We ran r²SCAN + spin-orbit coupling on BiTiSbO6 (#163) and found that its energy separation of the spin-split valence bands is 0.00 meV, its spin-splitting parameter α of the valence band is 0.00 eV Å, its energy separation of the spin-split conduction bands is 0.00 meV and its linear spin-splitting coefficient of the conduction band is 0.00 eV Å.

We ran r2SCAN meta-GGA on NiHf2N2 (#139) and found that its bulk modulus B0 is 258 GPa.

We ran r²SCAN + spin-orbit coupling on holes in LiCaSb (Pnma) (remark: The undoped crystal's own electrons and holes change the coefficient by 10 μV/K or more up to 10¹⁸ per cm³ at 900 K, and the second set's often at heavier doping and lower temperature too. Those values hang on the gap, and on giving electrons and holes the same relaxation time. r2SCAN usually makes a gap too narrow. HSE06 gives these bands a gap of 1.06 eV) and found that its maximum power factor divided by relaxation time at room temperature with a Seebeck coefficient magnitude of at least 100 μV/K is 2.4 ×10¹⁰ W/(m K² s).

We ran r2SCAN meta-GGA on Sc3Cu2Al4 (#12) and found that its absorptive part of the interband relative permittivity at 3 eV is 10 and its absorptive part of the interband relative permittivity at 5 eV is 11.

We ran r²SCAN and r²SCAN+rVV10 on Pb2HgO2Cl2 (#12) and found that its static k value is 28.0.

When TiCuGe (#62) is calculated with r2SCAN meta-GGA, the electron-phonon resistivity at 300 K is 57.0 μΩ cm.

When ordered BaMgGe0.5Si0.5 (#187) is calculated with r²SCAN + spin-orbit coupling, the r2SCAN+SOC band gap is 0.11 eV.

We ran r²SCAN+rVV10 on Y3GaS (Cmcm) and found that its Drude plasma frequency is 2.47 eV, its Fermi-surface rms average of vF is 3.20 ×10⁵ m/s, its resistivity–mean free path product (ρλ) is 28.9 ×10⁻¹⁶ Ω m², its minimum plasma energy ħω_p is 1.64 eV, its largest principal value of ωp is 3.56 eV and its ρ × λ (best axis) is 16.0 ×10⁻¹⁶ Ω m².

We ran r²SCAN+rVV10 on GdOBr (P4/nmm) (at 600 K) and found that its median mean free path of heat-carrying phonons is 9.1 nm, its median group velocity of heat-carrying phonons is 2.5 km/s and its median τ of heat-carrying phonons is 3.8 ps.

We ran r2SCAN meta-GGA on Ca3Au2Si4 (#12) and found that its ρλ product along the least favorable axis is 58.8 ×10⁻¹⁶ Ω m².

When a (10-10)-oriented surface of Y3Ru4Al12 (#194) (terminated by 2 Y, with 4 Al beneath) is calculated with r2SCAN meta-GGA, the workfunction is 3.33 eV.

We ran r²SCAN+U on MgCo2SbO6 (#146) and found that its mean onsite force constant of the magnesium atoms is 156 N/m, its mean onsite force constant of the cobalt atoms is 318 N/m, its mean onsite force constant of the antimony atoms is 586 N/m and its mean onsite force constant of the oxygen atoms is 240 N/m.